First-principles data

AlGaSc2 (Pmma) was studied in DFT (r2SCAN), where its electrons per atom (filled shells, Al 3p) equals 2.3 and its band centre from the Fermi level (filled shells, Al 3p) equals -2.83 eV.
Mn22SiC6 (Fm-3m) was studied in DFT (r2SCAN), where its electrons per atom (filled shells, Mn 3d) equals 5.7, its band centre from the Fermi level (filled shells, Mn 3d) equals -2.88 eV, its electrons per atom (filled shells, Si 3p) equals 3.3, its band centre from the Fermi level (filled shells, Si 3p) equals -4.38 eV, its electrons per atom (filled shells, C 2p) equals 3.5 and its band centre from the Fermi level (filled shells, C 2p) equals -5.32 eV.
Within r2SCAN+rVV10, CdCa3Br6Cl2 (C2/m) is found to have an electrons per atom (filled shells, Cd 4d) of 10, a band centre from the valence band top (filled shells, Cd 4d) of -6.93 eV, an electrons per atom (filled shells, Br 4p) of 5.7, a band centre from the valence band top (filled shells, Br 4p) of -1.19 eV, an electrons per atom (filled shells, Cl 3p) of 5.8 and a band centre from the valence band top (filled shells, Cl 3p) of -1.83 eV.
Within r2SCAN+rVV10, C4H18Ca2Cl4O8 (P2_1/c) is found to have an electrons per atom (filled shells, Cl 3p) of 5.7 and a band centre from the valence band top (filled shells, Cl 3p) of -1.21 eV.
CaLa5Ga6 (Cmmm) was studied in DFT (r2SCAN), where its electrons per atom (filled shells, La 5d) equals 2.2, its band centre from the Fermi level (filled shells, La 5d) equals -1.94 eV, its electrons per atom (filled shells, La 4f) equals 0.2, its band centre from the Fermi level (filled shells, La 4f) equals -0.99 eV, its electrons per atom (filled shells, Ga 4s) equals 1.3 and its band centre from the Fermi level (filled shells, Ga 4s) equals -5.86 eV.
SnGa6Ag12 (R-3) was studied in DFT (r2SCAN), where its electrons per atom (filled shells, Ag 4d) equals 9.8, its band centre from the Fermi level (filled shells, Ag 4d) equals -5.25 eV, its electrons per atom (filled shells, Ga 4s) equals 1.4, its band centre from the Fermi level (filled shells, Ga 4s) equals -6.13 eV, its electrons per atom (filled shells, Ga 4p) equals 2.4 and its band centre from the Fermi level (filled shells, Ga 4p) equals -3.72 eV.
BaTiGe3O9 (P-6c2) was studied in DFT (r2SCAN), where its electrons per atom (filled shells, Ba 5p) equals 5.9, its band centre from the valence band top (filled shells, Ba 5p) equals -10.32 eV, its electrons per atom (filled shells, Ti 3d) equals 1.9, its band centre from the valence band top (filled shells, Ti 3d) equals -2.95 eV, its electrons per atom (filled shells, Ge 4s) equals 0.5 and its band centre from the valence band top (filled shells, Ge 4s) equals -7.15 eV.
Within DFT (r2SCAN), ScYS (Pmmn) is found to have an electrons per atom (filled shells, Y 4d) of 2.1, a band centre from the Fermi level (filled shells, Y 4d) of -1.65 eV, an electrons per atom (filled shells, Sc 3d) of 1.9, a band centre from the Fermi level (filled shells, Sc 3d) of -2.48 eV, an electrons per atom (filled shells, S 3p) of 4.6 and a band centre from the Fermi level (filled shells, S 3p) of -5.49 eV.
Within DFT (r2SCAN), AgPdYLa (Amm2) is found to have an electrons per atom (filled shells, La 5d) of 2.3, a band centre from the Fermi level (filled shells, La 5d) of -2.02 eV, an electrons per atom (filled shells, La 4f) of 0.2, a band centre from the Fermi level (filled shells, La 4f) of -2.00 eV, an electrons per atom (filled shells, Y 4d) of 1.9 and a band centre from the Fermi level (filled shells, Y 4d) of -1.80 eV.
Zn4Sr3Ge4 (Immm) was studied in DFT (r2SCAN), where its electrons per atom (filled shells, Zn 3d) equals 10, its band centre from the Fermi level (filled shells, Zn 3d) equals -7.84 eV, its electrons per atom (filled shells, Ge 4s) equals 1.7, its band centre from the Fermi level (filled shells, Ge 4s) equals -8.62 eV, its electrons per atom (filled shells, Ge 4p) equals 3.9 and its band centre from the Fermi level (filled shells, Ge 4p) equals -2.53 eV.
RhICl2 (C2/m) was studied in r2SCAN+rVV10, where its electrons per atom (filled shells, Rh 4d) equals 7.8, its band centre from the valence band top (filled shells, Rh 4d) equals -2.58 eV, its electrons per atom (filled shells, I 5p) equals 4.9, its band centre from the valence band top (filled shells, I 5p) equals -2.56 eV, its electrons per atom (filled shells, Cl 3p) equals 5.3 and its band centre from the valence band top (filled shells, Cl 3p) equals -3.67 eV.
Within r2SCAN+U+rVV10, CoCu2Br5 (Cm) is found to have an electrons per atom (filled shells, Cu 3d) of 9.6, a band centre from the Fermi level (filled shells, Cu 3d) of -1.79 eV, an electrons per atom (filled shells, Co 3d) of 7.3, a band centre from the Fermi level (filled shells, Co 3d) of -4.25 eV, an electrons per atom (filled shells, Br 4p) of 5.5 and a band centre from the Fermi level (filled shells, Br 4p) of -2.99 eV.
C17H14N4S (P2_1) was studied in r2SCAN+rVV10, where its electrons per atom (filled shells, S 3p) equals 4.4 and its band centre from the valence band top (filled shells, S 3p) equals -1.28 eV.
Al4Au6Ba (P1) was studied in DFT (r2SCAN), where its electrons per atom (filled shells, Ba 5p) equals 6.0, its band centre from the Fermi level (filled shells, Ba 5p) equals -13.74 eV, its electrons per atom (filled shells, Au 5d) equals 9.7, its band centre from the Fermi level (filled shells, Au 5d) equals -5.14 eV, its electrons per atom (filled shells, Al 3p) equals 2.4 and its band centre from the Fermi level (filled shells, Al 3p) equals -3.72 eV.
Within DFT (r2SCAN), Ga2InIr (Cmcm) is found to have an electrons per atom (filled shells, Ir 5d) of 8.1, a band centre from the Fermi level (filled shells, Ir 5d) of -3.10 eV, an electrons per atom (filled shells, In 5s) of 1.1, a band centre from the Fermi level (filled shells, In 5s) of -5.59 eV, an electrons per atom (filled shells, In 5p) of 1.7 and a band centre from the Fermi level (filled shells, In 5p) of -4.47 eV.
Within r2SCAN+rVV10, ZrAgRbCl6 (P-31c) is found to have an electrons per atom (filled shells, Rb 4p) of 6.0, a band centre from the valence band top (filled shells, Rb 4p) of -9.44 eV, an electrons per atom (filled shells, Ag 4d) of 9.9, a band centre from the valence band top (filled shells, Ag 4d) of -1.34 eV, an electrons per atom (filled shells, Zr 4d) of 2.3 and an electrons per atom (filled shells, Cl 3p) of 5.5.
Within DFT (r2SCAN), Rh4Pd3LaO12 (Im-3) is found to have an electrons per atom (filled shells, La 5d) of 1.1, a band centre from the Fermi level (filled shells, La 5d) of -4.28 eV, an electrons per atom (filled shells, La 4f) of 0.2, a band centre from the Fermi level (filled shells, La 4f) of -2.85 eV, an electrons per atom (filled shells, Pd 4d) of 8.4 and a band centre from the Fermi level (filled shells, Pd 4d) of -2.15 eV.
Within DFT (r2SCAN), PmAsO4 (I4_1/amd) is found to have an electrons per atom (filled shells, O 2p) of 4.9 and a band centre from the valence band top (filled shells, O 2p) of -1.85 eV.
Within DFT (r2SCAN), GaCrVC (P-3m1) is found to have an electrons per atom (filled shells, V 3d) of 3.9, a band centre from the Fermi level (filled shells, V 3d) of -2.64 eV, an electrons per atom (filled shells, Cr 3d) of 5.0, a band centre from the Fermi level (filled shells, Cr 3d) of -2.53 eV, an electrons per atom (filled shells, Ga 4s) of 1.1 and a band centre from the Fermi level (filled shells, Ga 4s) of -6.59 eV.
Within DFT (r2SCAN), CrCsP2S7 (C2) is found to have an electrons per atom (filled shells, Cs 5p) of 6.0, a band centre from the valence band top (filled shells, Cs 5p) of -7.49 eV, an electrons per atom (filled shells, Cr 3d) of 4.7, a band centre from the valence band top (filled shells, Cr 3d) of -1.75 eV, an electrons per atom (filled shells, P 3p) of 2.8 and an electrons per atom (filled shells, S 3p) of 4.6.
GaAu2La8 (C2/m) was studied in DFT (r2SCAN), where its electrons per atom (filled shells, Ga 4s) equals 1.2, its band centre from the Fermi level (filled shells, Ga 4s) equals -5.96 eV, its electrons per atom (filled shells, Ga 4p) equals 2.1 and its band centre from the Fermi level (filled shells, Ga 4p) equals -1.44 eV.
SnCs3Te3 (C2/c) was studied in r2SCAN+rVV10, where its electrons per atom (filled shells, Cs 5p) equals 6.0, its band centre from the valence band top (filled shells, Cs 5p) equals -8.45 eV, its electrons per atom (filled shells, Sn 5s) equals 1.4, its band centre from the valence band top (filled shells, Sn 5s) equals -7.31 eV, its electrons per atom (filled shells, Sn 5p) equals 2.4 and its electrons per atom (filled shells, Te 5s) equals 1.8.
Ta2GaC (R-3m) was studied in DFT (r2SCAN), where its electrons per atom (filled shells, Ta 5d) equals 3.9, its band centre from the Fermi level (filled shells, Ta 5d) equals -3.78 eV, its electrons per atom (filled shells, Ga 4s) equals 1.1, its band centre from the Fermi level (filled shells, Ga 4s) equals -7.00 eV, its electrons per atom (filled shells, Ga 4p) equals 2.3 and its band centre from the Fermi level (filled shells, Ga 4p) equals -3.61 eV.
La2Sb (I4/mmm) was studied in r2SCAN+rVV10, where its electrons per atom (filled shells, Sb 5p) equals 3.6 and its band centre from the Fermi level (filled shells, Sb 5p) equals -2.60 eV.